Computed values

Ga2AuAgTe4 (space group I-4) | r2SCAN+rVV10 | rms displacement along one axis at 298 K (Ag) 0.173 Å | rms displacement along one axis at 298 K (Au) 0.199 Å | rms displacement along one axis at 298 K (Ga) 0.122 Å | rms displacement along one axis at 298 K (Te) 0.126 Å
FrAsS3 (space group Immm) | r2SCAN+rVV10 | volume 32 Å³ per atom
YCeH2Br4 (space group P-6m2) | HSE06 | computed band gap 3.9 eV
V5Sb(PO4)6 (space group P1) | r2SCAN+U | effective density of valence states at 300 K 6.3e+20 per cm³ | distance to the next valence band of its spin 0.30 eV | distance to the valence top of the other spin 0.31 eV
A15 Nb3Sn (space group Pm-3n), 119Sn Mössbauer spectrum | r²SCAN | isomer shift against CaSnO3 or SnO2 (Sn) 1.39 mm/s | quadrupole splitting (Sn) 0.00 mm/s
Au3Sr2Si (space group Pmm2) | HSE12s+SOC | density of states within about 0.4 eV of the Fermi level 0.392 states/eV per atom
C5H8IN3 (space group P21/c) | r2SCAN+rVV10 | mean Bader charge (C) 0.60 e | mean Bader charge (H) 0.20 e | mean Bader charge (N) -1.31 e | mean Bader charge (I) -0.69 e
IrRhCo2Ti2Si2 (space group P-4m2) | HSE06 | computed band gap 0.6 eV